{"compound": "MgHg7SSe7", "space_group": "P3m1", "method": "PBEsol", "lowest zone-center optical phonon frequency (negative if imaginary) [cm⁻¹]": 13.11, "average κ_L at 300 K [W m-1 K-1]": 0.833, "κ_L perpendicular to c at 300 K [W m-1 K-1]": 0.884, "c-axis lattice thermal conductivity at 300 K [W m-1 K-1]": 0.730, "directionally averaged lattice thermal conductivity at 300 K without isotope scattering [W m-1 K-1]": 0.839}
{"compound": "ZrCu2Ga", "space_group": "Fm-3m", "system": "[111] axis strained uniaxially by -1.5%", "method": "PBEsol", "lowest zone-center optical phonon frequency (negative if imaginary) [cm⁻¹]": 139.1}
{"compound": "AgCuHgSnS4", "space_group": "I-4", "method": "PBEsol", "lowest zone-center optical phonon frequency (negative if imaginary) [cm⁻¹]": 33.85, "average κ_L at 300 K [W m-1 K-1]": 1.431, "κ_L perpendicular to c at 300 K [W m-1 K-1]": 1.557, "directionally averaged lattice thermal conductivity at 300 K without isotope scattering [W m-1 K-1]": 1.436}
{"compound": "BaCuGe3", "space_group": "I4mm", "system": "on the lattice of BaAuGe3", "method": "MACE-MPA-0 (machine-learned potential)", "lowest zone-center optical phonon frequency (negative if imaginary) [cm⁻¹]": 79.82}
{"compound": "FeSi2 (iron disilicide)", "space_group": "I4/mcm", "method": "PBEsol", "remark": "not the ground state", "lowest zone-center optical phonon frequency (negative if imaginary) [cm⁻¹]": 224.3}
{"compound": "YNiBi", "space_group": "P63/mmc", "method": "PBEsol", "lowest zone-center optical phonon frequency (negative if imaginary) [cm⁻¹]": -102.7}
{"compound": "NiAu2Cu", "space_group": "Pmmm", "method": "MACE-MPA-0 (machine-learned potential)", "lowest zone-center optical phonon frequency (negative if imaginary) [cm⁻¹]": 72.61}
{"compound": "TiPdSi2", "space_group": "Pmn21", "method": "PET-OMat-S (machine-learned potential)", "lowest zone-center optical phonon frequency (negative if imaginary) [cm⁻¹]": 100.0}
{"compound": "LiTlC", "space_group": "F-43m", "method": "PBEsol", "lowest zone-center optical phonon frequency (negative if imaginary) [cm⁻¹]": 318.3}
{"compound": "CoTeI", "space_group": "Pmmn", "method": "rVV10", "lowest zone-center optical phonon frequency (negative if imaginary) [cm⁻¹]": 51.33}
{"compound": "scheelite LuNbO4", "space_group": "I41/a", "system": "-0.5% biaxial strain in the (001) plane", "method": "PBEsol", "lowest zone-center optical phonon frequency (negative if imaginary) [cm⁻¹]": 97.13, "average ε_∞": 5.055, "orientationally averaged refractive index in the long-wavelength limit": 2.248, "birefringence n_∥ − n_⊥ relative to the optic axis": -0.073}
{"compound": "MgYAu4", "space_group": "F-43m", "method": "PET-OMat-S (machine-learned potential)", "lowest zone-center optical phonon frequency (negative if imaginary) [cm⁻¹]": -25.06}
{"compound": "orthorhombic antimony trisulfide", "system": "+3% biaxial strain parallel to (001)", "method": "PET-OMat-S+D3(BJ) (machine-learned potential)", "lowest zone-center optical phonon frequency (negative if imaginary) [cm⁻¹]": 15.87}
{"compound": "Al5As3P2", "space_group": "R3m", "method": "PBEsol", "lowest zone-center optical phonon frequency (negative if imaginary) [cm⁻¹]": 53.39}
{"compound": "cubic manganese hexafluorozirconate", "system": "-0.5% biaxial strain parallel to (001)", "method": "PBEsol", "lowest zone-center optical phonon frequency (negative if imaginary) [cm⁻¹]": -33.49}
{"compound": "Ba2LiAuAs2", "space_group": "P-6m2", "system": "+1% biaxial strain parallel to (10-10)", "method": "PET-OMat-S (machine-learned potential)", "lowest zone-center optical phonon frequency (negative if imaginary) [cm⁻¹]": 58.60}
{"compound": "gray As", "space_group": "R-3m", "method": "LDA", "lowest zone-center optical phonon frequency (negative if imaginary) [cm⁻¹]": 159.8}
{"compound": "K2NaCaF6", "space_group": "Fm-3m", "system": "under an applied pressure of 6 GPa", "method": "HSE06", "lowest zone-center optical phonon frequency (negative if imaginary) [cm⁻¹]": -100.7}
{"compound": "Cs2KNaOI2", "space_group": "Immm", "system": "+2.4% biaxial strain in the (001) plane", "method": "r²SCAN", "remark": "doubtful: two programs disagree under PBEsol", "lowest zone-center optical phonon frequency (negative if imaginary) [cm⁻¹]": 22.29}
{"compound": "Sr2MgSb2", "space_group": "Cmc21", "system": "[001] axis strained uniaxially by -1.6%", "method": "r²SCAN", "lowest zone-center optical phonon frequency (negative if imaginary) [cm⁻¹]": 61.44}
{"compound": "TiPt4Cu", "space_group": "F-43m", "method": "PBEsol", "lowest zone-center optical phonon frequency (negative if imaginary) [cm⁻¹]": -77.14}
{"compound": "IrNiCu2", "space_group": "Pmm2", "method": "PET-OMat-S (machine-learned potential)", "lowest zone-center optical phonon frequency (negative if imaginary) [cm⁻¹]": 103.3}
{"compound": "YScZn4", "space_group": "C2/m", "system": "lattice fixed to that of YScAg4", "method": "r²SCAN", "lowest zone-center optical phonon frequency (negative if imaginary) [cm⁻¹]": -58.03}
{"compound": "HfPd5", "space_group": "Cmmm", "system": "lattice fixed to that of TiPd5", "method": "HSE06", "lowest zone-center optical phonon frequency (negative if imaginary) [cm⁻¹]": 118.9}